Calculated properties

Compound	Symmetry	Case	Functional	Remark	Result
AlCu2BS4	I-4	Be_B, in the growth that favours it most	r2SCAN with HSE06 band edges	further charges may be stable	formation energy with the Fermi level at midgap -0.29 eV
CuLaSrO4	I4mm	-	r2SCAN	-	magnetic moment per atom 0.0 Bohr magnetons per atom
AuPd9Zr2	P4/mmm	-	r2SCAN	metallic, and in good metals electrons carry most of the heat	B/G ratio 2.51; longitudinal sound velocity v_L 4.82 km/s; speed of sound (transverse waves) 2.46 km/s; Debye sound velocity v_D 2.75 km/s; characteristic Debye temperature Θ 326 K; minimum lattice thermal conductivity 0.86 W/(m·K)
VCu2O5	Pnnm	-	r2SCAN	-	T_MF 142 K; Weiss temperature -93 K; minimum spin-wave velocity 13 km/s
CsHSi2O5	Pnma	holes	r2SCAN+SOC	The holes are so heavy that they may hop rather than move in bands, which the calculation assumes	max. power factor/τ (T = 300 K) 6.7 ×10¹⁰ W/(m K² s)
monoclinic LiVO3	C2/c	-	r2SCAN	-	formation energy from the elements -2.5 eV atom⁻¹
InCdAgS3	Cm	-	HSE06	-	calculated band-gap energy 1.3 eV
Mn4GaC2	Cmcm	-	r2SCAN	-	maximum ρλ over the transport axes 21.6 ×10⁻¹⁶ Ω m²; current spin polarization 21 %
C13H17BCl2N2	Cc	-	r2SCAN+rVV10	-	energy above the convex hull 176 meV/atom; cohesive energy 4.71 eV atom⁻¹; crystal density 1.39 g/cm^3
W2BiS4Cl3	P312	-	r2SCAN	-	crystal density 5.45 g/cm^3; ΔE vs. competing phases 31 meV/atom; cohesive energy 4.37 eV atom⁻¹
CsIrP4O12	P21	-	r2SCAN	-	Cs-site V_zz -7.72 ×10²¹ V/m²; EFG asymmetry (Cs) 0.97; Cs quadrupolar coupling magnitude 0.640 MHz; highest zero-field quadrupole resonance frequency of the Cs nuclei 0.123 MHz
Sn6InMg	P4/mmm	-	r2SCAN	-	hyperbolic window width 0.00 eV; mean interband ε″ (800–2500 nm) 91
Al5Mn3	P4/mmm	-	r2SCAN	-	middle principal plasma frequency normalised by the highest 1; solar absorptance α_s (flat surface) 36 %; visible light transmittance of a film 200 nm thick 0.00 %; localised surface plasmon Q factor (−ε_1/ε_2) for 555 nm light 0.15; spectral reflectance at 555 nm 60 %; difference in %R between polarizations (λ = 555 nm) 5 points
BiAg6F12	P-1	-	r2SCAN	-	logarithmic derivative of the magnetic moment with respect to volume -0.16; B 50.4 GPa
HfTi4Mn5	P4/mmm	-	r2SCAN	-	maximum ρλ over the transport axes 33.8 ×10⁻¹⁶ Ω m²; current spin polarization -33 %
amorphous Ge14Sb20Se50Te16	-	-	r2SCAN+rVV10	a learned potential made the glass	c_v (harmonic, 100 K) 0.196 J g⁻¹ K⁻¹; c_v (harmonic, 150 K) 0.227 J g⁻¹ K⁻¹; c_v (harmonic, 200 K) 0.241 J g⁻¹ K⁻¹; c_v (harmonic, 250 K) 0.249 J g⁻¹ K⁻¹; c_v (harmonic, 300 K) 0.253 J g⁻¹ K⁻¹; c_v (harmonic, 400 K) 0.258 J g⁻¹ K⁻¹
TiCa4N4	P-1	valence-band holes	HSE06+SOC	-	max. power factor/τ (T = 300 K) 8.9 ×10¹⁰ W/(m K² s)
NiNb2	I4/mcm	-	r2SCAN	-	crystal density 8.69 g/cm^3; ΔE vs. competing phases -18 meV/atom; cohesive energy 6.01 eV atom⁻¹; N(E_F) 1.18 per eV per atom
Zr6ON	R32	(0001)-oriented surface, terminated by 3 Zr over N, 3 Zr and N	r2SCAN	-	E_vac − E_F 4.3 eV
Lu2Pb4O7	P-42m	-	HSE06	-	calculated E_g^dir 0.94 eV; calculated E_g (with SOC) 0.87 eV
Hg3MnSe4	P-42m	-	N12	-	magnetic moment per atom 0.0 Bohr magnetons per atom
Rh2NiMg	I-4m2	-	r2SCAN	-	Ni-3d N(E_F) per eV per Ni atom 0.99; Rh-4d N(E_F) per eV per Rh atom 1.17
AlZn4Sr2Ge3	P-4m2	-	r2SCAN	-	imaginary part of the interband dielectric function at 3 eV 21; imaginary part of the interband dielectric function at 5 eV 6.4
silver nitrate	R3c	free carriers (electrons)	r2SCAN+SOC	-	max. power factor/τ (T = 300 K) 7.8 ×10¹⁰ W/(m K² s); max. power factor/τ (T = 600 K) 21 ×10¹⁰ W/(m K² s); max. power factor/τ (T = 900 K) 35 ×10¹⁰ W/(m K² s)
ZrHfS3Te	Cm	-1.5% biaxial strain in the (100) plane	r2SCAN+D3(BJ)	without LO-TO splitting	top zone-centre optical mode 320 cm-1
PtTe	P42/mmc	-	r2SCAN+rVV10	-	shortest Pt–Te bond length 2.60 Å
amorphous As10Ge30Si29Te31	-	-	r2SCAN with HSE06's shift	a learned potential made the glass; this method failed a lab check: Tauc gap, between like materials	calculated Tauc-plot optical bandgap 0.617 eV
AlMgLa3S7	P63	-	r2SCAN	-	ΔE(VB1–VB2) 0.00 eV
TiP-type hafnium phosphide	-	-	r2SCAN	-	N(E_F) including spin-orbit coupling 0.26 per eV per atom; spin-orbit-corrected cohesive energy E_coh 6.14 eV atom⁻¹
triarsenic acid	P-1	-	r2SCAN+rVV10 shifted to the HSE06 gap	-	lowest photon energy with direct absorption coefficient α_dir ≥ 1 μm⁻¹ 5.79 eV; calculated E_onset − E_g 0.25 eV; lowest photon energy with direct absorption coefficient α_dir ≥ 10 μm⁻¹ 6.60 eV; direct absorption coefficient at 589 nm 0.00 per μm; limiting efficiency of a 0.5-micrometre-thick solar cell based on the direct absorption spectrum 0.0 %
LaPt2Ge2	P4/nmm	(103) surface	r2SCAN+rVV10	-	specific surface energy 1.4 J/m2
TlAuS2	I-42d	(100) surface	r2SCAN+rVV10	perhaps lowered by a distortion	specific surface energy 0.4 J/m2